First-principles data

At the r2SCAN+rVV10 level, the NiAl(111)/ScAl$_{3}$C$_{3}$(0001) interface (remark: this method failed a lab check: work of separation) shows a work of separation of 2.72 J/m².

At the r2SCAN+rVV10 level, the AuSn(0001)/Ti$_{3}$O(0001) interface shows a work of separation of 2.92 J/m², a shortest distance across of 2.58 Å and a contact potential of -0.398 eV.